DFT results

crystal & space group & method & result \\
\hline
La3Pd3Bi4 & I-43d & r²SCAN+rVV10 & unit cell volume 1050 Å³; number of atoms in the cell 40; volume per atom 26.25 Å³ \\
TiNb3O8 & P-3m1 & rev-vdW-DF2 & unit cell volume 150.9 Å³; number of atoms in the cell 12 \\
SnGe$_4$S$_2$Te$_3$ & Cm, no. 8 & SevenNet-l3i5 (machine-learned potential) & unit cell volume 532.7 Å³; number of atoms in the cell 20 \\
Sn$_2$Co & I4/mcm, no. 140 & SG4 & unit cell volume 212.2 Å³; number of atoms in the cell 12 \\
La$_5$Ge$_3$ & P6$_3$/mcm, no. 193 & LDA & unit cell volume 451.8 Å³; number of formula units Z 2 \\
ZnCu$_4$Mn & P4/mmm, no. 123 & r2SCAN & unit cell volume 74.22 Å³; number of formula units Z 1 \\
hexagonal epsilon-NbN & - & r2SCAN & unit cell volume 86.96 Å³; number of formula units Z 4 \\
szomolnokite (FeSO$_4$·H$_2$O) & - & r2SCAN & unit cell volume (Z = 4) 364.7 Å³; volume per atom 10.13 Å³ \\